First-principles data

Compound	Symmetry	Case	measured	Functional	Remark	Result
Ni2Pt5Zn	Pbam	-	-	DFT (r2SCAN)	-	Zn NQCC (absolute value) 8.22 MHz; highest Zn NQR frequency 2.41 MHz
Ba2RuInO6	Fm-3m	+1.5% (111) biaxial strain	-	B1WC	not the ground state	computed band gap E_g 2.08 eV
W2ZnSe4	Fd-3m	-	-	hybrid DFT (HSE06)	without LO-TO splitting	top zone-centre optical mode 273 cm-1
high-temperature yttrium tetrahydroborate	-	Hf-for-Y substitution (HfY), in equilibrium with the host's decomposition products	-	r2SCAN with HSE06 band edges	-	formation energy (E_F = E_g/2) 2.11 eV
RbKZnGe	Amm2	Sr-for-K substitution (SrK), 1-in-8 replacement	-	hybrid DFT (HSE06)	-	computed width of the largest electronic gap close to E_F 0.338 eV; M_tot per cell 1 Bohr magnetons; maximum site-projected spin moment 0.047 Bohr magnetons
amorphous Fe53Co36Nb11	-	-	-	DFT (r2SCAN)	a learned potential made the glass; some cells are partly ordered	mass density ρ_m 8.23 g/cm³
La2Ir5P2	P4/mmm	-	-	DFT (r2SCAN)	-	mean La Bader volume 17.8 Å^3; mean Ir Bader volume 18.8 Å^3; mean P Bader volume 14.2 Å^3
SnW3(PO4)6	P1	-	-	r2SCAN+U	-	CBM effective mass 13.00 m_0
SnSi2	C2/m	-	-	PET-OMAD-S (machine-learned potential)	-	Debye temperature from elastic constants 327.4 K
Mg2CdBi2	P3m1	-	-	r2SCAN+rVV10	-	net magnetic moment μ 0.00 μB per atom
rutile tungsten(IV) oxide	P42/mnm	-0.5% (100) biaxial strain	unstrained WO2 (MoO2 type, monoclinic, P21/c): density 10.82 g/cm³ (X-ray)	DFT (r2SCAN)	-	unit-cell parameter c 2.659 angstrom; crystallographic density D_x 10.92 g/cm³; average nearest-neighbor distance 1.964 angstrom; minimum first-shell coordination distance d_min of W 1.964 angstrom; longest W–X distance (X = first-shell neighbor) 2.041 angstrom; out-of-plane strain normal to (100) 0.546 %
CuMnTeO6	P42nm	600 K	-	r2SCAN+U	-	heat-carrier mean free path (median) 10 nm; median v_g of heat-carrying phonons 3.2 km/s; median relaxation time of heat-carrying phonons 2.9 ps
Tl2PdICl3	Amm2	-	-	r2SCAN+rVV10 shifted to the HSE06 gap	-	computed onset–gap separation (E_onset − E_gap) 0.96 eV; direct-transition absorption onset at α = 10 × 10⁴ cm⁻¹ 3.41 eV; direct contribution to the absorption coefficient at 589 nm 0.10 per μm; ideal PCE at 0.5 μm absorber thickness (direct transitions only) 8.2 %
MnCu5	Cmmm	-	-	DFT (r2SCAN)	-	Mn 3d orbital occupancy per atom 5.6; mean energy of the filled manganese 3d states measured from the Fermi level -3.38 eV; Cu 3d orbital occupancy per atom 9.8; mean energy of the filled copper 3d states measured from the Fermi level -3.19 eV
monocalcium gallate	Pna21	holes	-	r2SCAN+SOC	The holes are so heavy that they may hop rather than move in bands, which the calculation assumes	Seebeck coefficient at 900 K and a carrier concentration of 1e+18 cm⁻³ 856 μV K⁻¹; Seebeck coefficient at 900 K and a carrier concentration of 1e+19 cm⁻³ 658 μV K⁻¹; Seebeck coefficient at 900 K and a carrier concentration of 1e+20 cm⁻³ 459 μV K⁻¹; Seebeck coefficient at 900 K and a carrier concentration of 1e+21 cm⁻³ 261 μV K⁻¹
YAcWO6	P312	-	-	DFT (r2SCAN)	-	m_e* (∥ ab) 4.7 m_0; m_e* along c 1.6 m_0